First-principles data

Task: estimate the r²SCAN result for amorphous H34Si34N32 at 2.326 g/cm³ (remark: a learned potential made the glass).
Answer: static dielectric constant 6.340

Task: estimate the r²SCAN result for amorphous (SiO2)0.742(B2O3)0.258 (remark: a learned potential made the glass).
Answer: static dielectric constant 3.671

Task: estimate the r²SCAN result for amorphous Ta55Ti32Si13 oxide (remark: a learned potential made the glass).
Answer: static dielectric constant 15.882

Q: What does r²SCAN give for amorphous Ge43Si27Te30 (remark: a learned potential made the glass)?
A: The static dielectric constant is 19.039.

Q: What does r²SCAN give for amorphous (ZnO)0.5(GeO2)0.19(WO3)0.16(HfO2)0.15 (remark: a learned potential made the glass)?
A: The static dielectric constant is 13.1.

Q: What does r²SCAN give for amorphous Si0.84Sr0.16O0.349N0.994 (remark: a learned potential made the glass)?
A: The static dielectric constant is 9.095.

Task: estimate the r²SCAN result for amorphous (SnO2)0.74(Ga2O3)0.156(ZnO)0.104 (remark: a learned potential made the glass).
Answer: static dielectric constant 13.576

Task: estimate the r²SCAN result for amorphous (ZrO2)0.726(Nb2O5)0.274 (remark: a learned potential made the glass).
Answer: static dielectric constant 21.500